tetragonal Ag3GaTe4 (silver gallium telluride) (space group I-42m) | PET-OMat-S (machine-learned potential) | volume of the unit cell (Z = 2): 505.8 Å³
hexagonal SrAgAs (strontium silver arsenide) (space group P6_3/mmc) | PBEsol | volume of the unit cell: 144.4 Å³ | number of formula units Z: 2
rhombohedral TiW6 intermetallic (space group R-3m) | HSE06 | volume of the unit cell (hexagonal axes, 21 atoms): 330.8 Å³
orthorhombic BFCl2 (space group Cmcm) | r²SCAN+D3(BJ) | volume of the unit cell: 353.7 Å³ | number of formula units Z: 4
tetragonal ZrGeO4 (zirconium germanate) (space group P4/nbm) | PBE | volume of the unit cell (12 atoms): 128.3 Å³ | volume per atom: 10.69 Å³
orthorhombic W2Co2NiSi (tungsten cobalt nickel silicide) (space group Cmcm) | r2SCAN | volume of the unit cell (24 atoms): 289.4 Å³ | volume per atom: 12.06 Å³
monoclinic Sr2PH (space group P2_1/c) | r2SCAN | volume of the unit cell: 397.9 Å³ | number of formula units Z: 4
rhombohedral NaGaIn2F6 (sodium gallium indium fluoride) (space group R-3m) | PBEsol | volume of the unit cell (hexagonal axes, 30 atoms): 443.0 Å³